Calculated properties

Crystal, Symmetry, Theory, Formation energy [eV/atom]
triclinic C15H15F2NO3, "P-1, triclinic", r²SCAN+rVV10, -0.32
orthorhombic GeSb2Sr5, "Pnma, orthorhombic", r²SCAN+rVV10, -1.06
monoclinic Ba4Ca3Sr2, "C2/m, monoclinic", DFT-r2SCAN, 0.00
monoclinic As2Be2GeP2Sn, "C2, monoclinic", DFT (LDA), -0.20
monoclinic Mo2ReSSe5, "Cm, monoclinic", rVV10, -0.47
tetragonal Cu6Sn2Sr, "P4/mmm, tetragonal", DFT-r2SCAN, -0.11
tetragonal ordered Sn0.75Ge0.25, "P-4, tetragonal", DFT-r2SCAN, 0.05
LaAsP, P21/c, DFT-r2SCAN, -1.23